DFT results

At the r²SCAN level, MgCu$_2$SiSe$_3$S (space group No. 8) (at 600 K) shows a cutoff frequency for 50% of the phonon heat transport in 100 nm grains of 40 cm⁻¹ and a cutoff frequency for 90% of the phonon heat transport in 100 nm grains of 100 cm⁻¹.
At the r²SCAN level, Ga$_7$S$_{10}$ (space group No. 155) (at 300 K) shows a cutoff frequency for 50% of the phonon heat transport in 100 nm grains of 41 cm⁻¹ and a cutoff frequency for 90% of the phonon heat transport in 100 nm grains of 94 cm⁻¹.